| compound | space group | method | result |
|---|---|---|---|
| TiCa2SiO6 | P4/mmm | MACE-MPA-0+D3(BJ) (machine-learned potential) | unit cell volume 104.0 Å³; number of atoms in the cell 10 |
| Co4LuB4 | P4_2/nmc | PBE | unit cell volume 171.2 Å³; number of atoms in the cell 18 |
| CeAu4ZnGa | P42/mmc | PBEsol | unit cell volume (Z = 2) 257.0 Å³ |
| AlBO3 | C2/c | r2SCAN | unit cell volume (20 atoms) 220.6 Å³; volume per atom 11.03 Å³ |
| GeSi3O8 | P-4 | AM05 | unit cell volume 188.5 Å³; number of formula units Z 1; volume per atom 15.70 Å³ |
| ZrHfSiGeO8 | I-4 | PET-OMAD-S (machine-learned potential) | unit cell volume 240.2 Å³; number of formula units Z 2 |
| Sn2RbCsI4Br2 | P2_1 | r2SCAN+rVV10 | unit cell volume 843.0 Å³; number of formula units Z 2 |
| CdTe | - | PET-MAD-S 1.6+D3(BJ) (machine-learned potential) | unit cell volume (Z = 4) 276.0 Å³; volume per atom 34.50 Å³ |
| Mn2YKO6 | Pmc2_1 | r2SCAN | unit cell volume 210.8 Å³; number of atoms in the cell 20 |
| Zr16GaBi15O56 | R-3m | r2SCAN | unit cell volume (hexagonal axes, Z = 3) 3773 Å³; volume per atom 14.29 Å³ |
| ScMgCsSe2S | Cmcm | r2SCAN+rVV10 | unit cell volume 661.7 Å³; number of atoms in the cell 24 |
| Sn4Cu3RuLa2 | P-4m2 | r2SCAN | unit cell volume (10 atoms) 216.8 Å³; volume per atom 21.68 Å³ |
| La2PtAl3 | R-3m | r2SCAN | unit cell volume (hexagonal axes, Z = 3) 380.8 Å³; volume per atom 21.16 Å³ |
| TlAg2BaTe4 | I4mm | r2SCAN+rVV10 | unit cell volume 485.9 Å³; number of formula units Z 2; volume per atom 30.37 Å³ |
| Al7TiTa16O48 | Fmmm | r2SCAN | unit cell volume (Z = 4) 3113 Å³; volume per atom 10.81 Å³ |
| Ti3S4 | P63/m | r2SCAN | unit cell volume (Z = 2) 265.3 Å³ |
| Mg4FrSb3 | P4/mmm | r2SCAN+rVV10 | unit cell volume (8 atoms) 256.7 Å³ |
| PtRh4Mg5 | P4/mmm | PET-MAD-S 1.6 (machine-learned potential) | unit cell volume 148.2 Å³; number of atoms in the cell 10 |
| cubic Laves phase Ni2Hf | - | r2SCAN | unit cell volume (Z = 8) 323.4 Å³ |
| ScCsBr2Cl | P4/mmm | PBEsol | unit cell volume (Z = 1) 145.9 Å³; volume per atom 29.17 Å³ |
| PtMnBr6 | R-3 | r2SCAN | unit cell volume (hexagonal axes) 635.0 Å³; number of formula units Z 3; volume per atom 26.46 Å³ |
| Ir6Mn6Re | P4/mmm | r2SCAN | unit cell volume (Z = 2) 359.6 Å³ |
| AgAuMgLa | R3m | LAK | unit cell volume (hexagonal axes) 301.1 Å³; number of atoms in the cell 12 |
| NaO2 | P21/c | r2SCAN | unit cell volume (12 atoms) 158.9 Å³; volume per atom 13.24 Å³ |
| ordered CaTe0.25Se0.75 | R-3m | r2SCAN | unit cell volume (hexagonal axes, 24 atoms) 663.1 Å³ |
| C15H11AgCl3N5O3 | P-1 | r2SCAN+rVV10 | unit cell volume (Z = 2) 844.4 Å³ |
| Zr3Cu4Si2 | P-62m | PET-MAD-S 1.6 (machine-learned potential) | unit cell volume 138.3 Å³; number of atoms in the cell 9 |
| ZrSr2O4 | Pbam | PBEsol | unit cell volume (14 atoms) 205.4 Å³ |
| InGa3N4 | Pmm2 | r2SCAN | unit cell volume 99.11 Å³; number of formula units Z 1 |
| AlKPH | P6_3mc | r2SCAN | unit cell volume 162.0 Å³; number of formula units Z 2 |
| HgZnS2 | R-3m | PBE | unit cell volume (hexagonal axes) 229.4 Å³; number of formula units Z 3; volume per atom 19.12 Å³ |
| Ti2PbO6 | C2/m | B3LYP | unit cell volume (Z = 2) 221.0 Å³ |